First-principles data

Within r2SCAN, Mg2AlSi3 (space group P4/mmm) is found to have a unit cell volume (6 atoms) of 98.64 Å³.

cubic ScHf<sub>3</sub>N<sub>4</sub> (space group Pm-3m, no. 221) was studied in OFR2, where its unit cell volume (8 atoms) equals 90.56 Å³ and its volume per atom equals 11.32 Å³.